Computed values

At the DFT-r2SCAN level, Ag4CuY5 (#123) shows a volume per atom of 23.2 A^3/atom.

At the PET-OMAD-S (machine-learned potential) level, ZnCu2GeTe3S (#8) (+1.2% uniaxial strain along [010]) shows a volume per atom of 24.5 A^3/atom.

According to DFT-r2SCAN, CaAg3Al2 (Cmmm) has a volume per atom of 19.5 A^3/atom.

According to DFT-r2SCAN, IrBi2 (P21/c) has a volume per atom of 25.1 A^3/atom.

At the r2SCAN+rVV10 level, CsMgAs (P4/nmm) shows a volume per atom of 30.2 A^3/atom.

At the DFT-r2SCAN level, In2Sr4C (#141) shows a volume per atom of 32.1 A^3/atom.

At the DFT-r2SCAN level, Pt2RhRu (#119) shows a volume per atom of 14.4 A^3/atom.

According to DFT-PBEsol, Hg2CdSe2Te (#44) has a volume per atom of 30.5 A^3/atom.

According to DFT-r2SCAN, K3TaO8 (#121) has a volume per atom of 15.0 A^3/atom.

According to DFT-PBEsol, CdZn3SeS2Te (Cm) has a volume per atom of 23.4 A^3/atom.

According to DFT-PBEsol, Sc2S3 (#70) (+1.6% uniaxial strain along [001]) has a volume per atom of 20.7 A^3/atom.

At the DFT (LDA) level, W3Ti (#225) shows a volume per atom of 15.1 A^3/atom.

At the r2SCAN+rVV10 level, K5O2Cl2 (#12) shows a volume per atom of 26.3 A^3/atom.

At the PET-OMAD-S (machine-learned potential) level, Rh2OsTa (#12) shows a volume per atom of 14.3 A^3/atom.

According to DFT-r2SCAN, Al2AgCo (#225) (at 5 GPa) has a volume per atom of 13.2 A^3/atom.

At the DFT-r2SCAN level, AlRu5Ti4 (#123) shows a volume per atom of 14.2 A^3/atom.